First-principles data

| Compound | Space group | Functional | Result |
|---|---|---|---|
| Na3Sr9P7 | P-6, no. 174 | r2SCAN meta-GGA | density 3.39 g/cm³; energy above competing phases 26 meV/atom; cohesive energy 3.38 eV/atom |
| SrLa3GeSe3 | Pm-3m | r2SCAN meta-GGA | density 5.71 g/cm³; cohesive energy 5.16 eV/atom; states at Fermi level 0.31 per eV per atom |
| sulvanite-type Cu3TaSe4 | P-43m, no. 215 | r²SCAN+rVV10 | density 6.45 g/cm³; energy above competing phases -68 meV/atom; cohesive energy 4.51 eV/atom |
| LiLu5Ti2O12 | P2_1/c, no. 14 | r²SCANh | density 8.57 g/cm³; energy above competing phases 44 meV/atom |
| Mn3GeC | I4/mcm, no. 140 | r2SCAN meta-GGA | density 7.12 g/cm³; energy above competing phases 24 meV/atom; cohesive energy 4.35 eV/atom; states at Fermi level 0.31 per eV per atom |
| Rb2CdO2 | Pbcn, no. 60 | DFT (PBE) | density 4.72 g/cm³; energy above competing phases -34 meV/atom; cohesive energy 2.79 eV/atom |
| FeReO5 | P4/n, no. 85 | r2SCAN meta-GGA | density 5.91 g/cm³; energy above competing phases 115 meV/atom; cohesive energy 5.34 eV/atom |
| ScAlB4 | P6/mmm | DFT (PBEsol) | density 3.52 g/cm³; states at Fermi level 0.19 per eV per atom |